Simulation summary

When SrSnSi (C2/m) is calculated with r²SCAN, the interband imaginary permittivity ε″ at 3 eV is 23 and the interband imaginary permittivity ε″ at 5 eV is 7.0.

We ran r²SCAN on Sc2AgGa (#225) and found that its interband imaginary permittivity ε″ at 0.5 eV is 69, its interband imaginary permittivity ε″ at 0.75 eV is 28, its interband imaginary permittivity ε″ at 1 eV is 19, its interband imaginary permittivity ε″ at 1.25 eV is 17, its interband imaginary permittivity ε″ at 1.5 eV is 19 and its interband imaginary permittivity ε″ at 2 eV is 16.

We ran r²SCAN on FeCo2InC (P4/mmm) and found that its interband imaginary permittivity ε″ at 0.5 eV is 14, its interband imaginary permittivity ε″ at 0.75 eV is 27, its interband imaginary permittivity ε″ at 1 eV is 29, its interband imaginary permittivity ε″ at 1.25 eV is 23, its interband imaginary permittivity ε″ at 1.5 eV is 21 and its interband imaginary permittivity ε″ at 2 eV is 19.

We ran r2SCAN+rVV10 on La6AsP2Se3 (#12) and found that its interband imaginary permittivity ε″ at 0.5 eV is 11, its interband imaginary permittivity ε″ at 0.75 eV is 3.9, its interband imaginary permittivity ε″ at 1 eV is 1.5, its interband imaginary permittivity ε″ at 1.25 eV is 0.70, its interband imaginary permittivity ε″ at 1.5 eV is 0.44 and its interband imaginary permittivity ε″ at 2 eV is 0.86.

When ScCoRh2C (#123) is calculated with r²SCAN, the interband imaginary permittivity ε″ at 0.5 eV is 37, the interband imaginary permittivity ε″ at 0.75 eV is 41, the interband imaginary permittivity ε″ at 1 eV is 33, the interband imaginary permittivity ε″ at 1.25 eV is 24, the interband imaginary permittivity ε″ at 1.5 eV is 23 and the interband imaginary permittivity ε″ at 2 eV is 24.

When NiCu4Au5 (P4/mmm) is calculated with r²SCAN, the interband imaginary permittivity ε″ at 0.5 eV is 69, the interband imaginary permittivity ε″ at 0.75 eV is 33, the interband imaginary permittivity ε″ at 1 eV is 20, the interband imaginary permittivity ε″ at 1.25 eV is 18, the interband imaginary permittivity ε″ at 1.5 eV is 13 and the interband imaginary permittivity ε″ at 2 eV is 10.

When Mg4IrPd3 (#123) is calculated with r²SCAN, the interband imaginary permittivity ε″ at 0.5 eV is 51, the interband imaginary permittivity ε″ at 0.75 eV is 37, the interband imaginary permittivity ε″ at 1 eV is 29, the interband imaginary permittivity ε″ at 1.25 eV is 24, the interband imaginary permittivity ε″ at 1.5 eV is 23 and the interband imaginary permittivity ε″ at 2 eV is 15.

We ran r²SCAN on Co5Ga4Ge (#123) and found that its interband imaginary permittivity ε″ at 3 eV is 9.2 and its interband imaginary permittivity ε″ at 5 eV is 13.

When Ni3GaAl2 (#123) is calculated with r²SCAN, the interband imaginary permittivity ε″ at 3 eV is 11 and the interband imaginary permittivity ε″ at 5 eV is 7.9.

We ran r²SCAN on Zr2Ta3Si4 (#14) and found that its interband imaginary permittivity ε″ at 3 eV is 13 and its interband imaginary permittivity ε″ at 5 eV is 11.

When Ca5In6 (#71) is calculated with r²SCAN, the interband imaginary permittivity ε″ at 0.5 eV is 43, the interband imaginary permittivity ε″ at 0.75 eV is 29, the interband imaginary permittivity ε″ at 1 eV is 33, the interband imaginary permittivity ε″ at 1.25 eV is 26, the interband imaginary permittivity ε″ at 1.5 eV is 20 and the interband imaginary permittivity ε″ at 2 eV is 11.

We ran r²SCAN on In (#213) and found that its interband imaginary permittivity ε″ at 3 eV is 4.6 and its interband imaginary permittivity ε″ at 5 eV is 1.0.

We ran r²SCAN on Y2AuZn7 (#115) and found that its interband imaginary permittivity ε″ at 0.5 eV is 89, its interband imaginary permittivity ε″ at 0.75 eV is 46, its interband imaginary permittivity ε″ at 1 eV is 29, its interband imaginary permittivity ε″ at 1.25 eV is 20, its interband imaginary permittivity ε″ at 1.5 eV is 12 and its interband imaginary permittivity ε″ at 2 eV is 7.6.

We ran r2SCAN+U on Ti4CO5 (#12) and found that its interband imaginary permittivity ε″ at 0.5 eV is 13, its interband imaginary permittivity ε″ at 0.75 eV is 9.8, its interband imaginary permittivity ε″ at 1 eV is 4.9, its interband imaginary permittivity ε″ at 1.25 eV is 8.0, its interband imaginary permittivity ε″ at 1.5 eV is 7.8 and its interband imaginary permittivity ε″ at 2 eV is 3.9.

We ran r²SCAN on TmAu3 (#59) and found that its interband imaginary permittivity ε″ at 3 eV is 7.4 and its interband imaginary permittivity ε″ at 5 eV is 7.0.

When WMoCo (#70) is calculated with r²SCAN, the interband imaginary permittivity ε″ at 0.5 eV is 90, the interband imaginary permittivity ε″ at 0.75 eV is 68, the interband imaginary permittivity ε″ at 1 eV is 54, the interband imaginary permittivity ε″ at 1.25 eV is 43, the interband imaginary permittivity ε″ at 1.5 eV is 40 and the interband imaginary permittivity ε″ at 2 eV is 38.

We ran r²SCAN on Nb2RuZn3 (#194) and found that its interband imaginary permittivity ε″ at 3 eV is 18 and its interband imaginary permittivity ε″ at 5 eV is 6.3.

When MgAu3Al (#47) is calculated with r²SCAN, the interband imaginary permittivity ε″ at 3 eV is 5.5 and the interband imaginary permittivity ε″ at 5 eV is 3.9.

When Sc3Te4 (#65) is calculated with r2SCAN+rVV10, the interband imaginary permittivity ε″ at 0.5 eV is 0.75, the interband imaginary permittivity ε″ at 0.75 eV is 0.56, the interband imaginary permittivity ε″ at 1 eV is 1.5, the interband imaginary permittivity ε″ at 1.25 eV is 2.3, the interband imaginary permittivity ε″ at 1.5 eV is 3.9 and the interband imaginary permittivity ε″ at 2 eV is 7.6.

We ran r²SCAN on Y3Ir2In4 (#174) and found that its interband imaginary permittivity ε″ at 3 eV is 13 and its interband imaginary permittivity ε″ at 5 eV is 7.9.

We ran r2SCAN+rVV10 on LuTe3 (#63) and found that its interband imaginary permittivity ε″ at 0.5 eV is 24, its interband imaginary permittivity ε″ at 0.75 eV is 32, its interband imaginary permittivity ε″ at 1 eV is 16, its interband imaginary permittivity ε″ at 1.25 eV is 7.3, its interband imaginary permittivity ε″ at 1.5 eV is 4.4 and its interband imaginary permittivity ε″ at 2 eV is 2.1.

When Pt12In3Sb (#123) is calculated with r²SCAN, the interband imaginary permittivity ε″ at 0.5 eV is 23, the interband imaginary permittivity ε″ at 0.75 eV is 26, the interband imaginary permittivity ε″ at 1 eV is 33, the interband imaginary permittivity ε″ at 1.25 eV is 40, the interband imaginary permittivity ε″ at 1.5 eV is 43 and the interband imaginary permittivity ε″ at 2 eV is 38.

When Cu6Au2Ge (#10) is calculated with r²SCAN, the interband imaginary permittivity ε″ at 3 eV is 8.8 and the interband imaginary permittivity ε″ at 5 eV is 5.7.

When LaPd3Se4 (#223) is calculated with r²SCAN, the interband imaginary permittivity ε″ at 3 eV is 7.1 and the interband imaginary permittivity ε″ at 5 eV is 7.5.